First-principles data

Within r2SCAN+U, monoclinic CuO5RuSr (space group C2/c) is found to have a conventional cell volume (32 atoms) of 401.9 Å³ and a volume per atom of 12.56 Å³.
Within optB86b-vdW, tetragonal InTeZn5 (space group P4/mmm) is found to have a conventional cell volume of 139.1 Å³ and a number of atoms in the cell of 7.
Within PET-OMat-S (machine-learned potential), tetragonal AsB2Mo5 (space group I4/mcm) is found to have a conventional cell volume (32 atoms) of 414.1 Å³.
Within PET-OMat-S+D3(BJ) (machine-learned potential), triclinic C32H34N2O2S2 (space group P-1) is found to have a conventional cell volume of 653.7 Å³ and a number of formula units Z of 1.
Within r2SCAN+rVV10, monoclinic Cl6KOs (space group C2/m) is found to have a conventional cell volume of 879.7 Å³ and a number of atoms in the cell of 32.
monoclinic CaHO4SiV (space group C2/c) was studied in r2SCAN+U, where its conventional cell volume (Z = 4) equals 349.1 Å³.
monoclinic Be2Cd2Se3Te (space group Pm) was studied in r²SCAN, where its conventional cell volume equals 193.0 Å³, its number of atoms in the cell equals 8 and its volume per atom equals 24.12 Å³.
Within r²SCAN, trigonal BiGdO2S (space group P3m1) is found to have a conventional cell volume of 89.15 Å³, a number of formula units Z of 1 and a volume per atom of 17.83 Å³.
tetragonal AlIr2Zr (space group P4/mmm) was studied in r²SCAN, where its conventional cell volume (Z = 1) equals 63.12 Å³.
monoclinic H2O7Ti3 (space group C2/m) was studied in LDA, where its conventional cell volume (Z = 4) equals 525.6 Å³.
alpha-Sn (space group Fd-3m) was studied in r²SCAN, where its conventional cell volume equals 283.1 Å³, its number of atoms in the cell equals 8 and its volume per atom equals 35.39 Å³.
tetragonal Ba3O4Sn (space group I4/mmm) was studied in HISS, where its conventional cell volume equals 310.9 Å³, its number of atoms in the cell equals 16 and its volume per atom equals 19.43 Å³.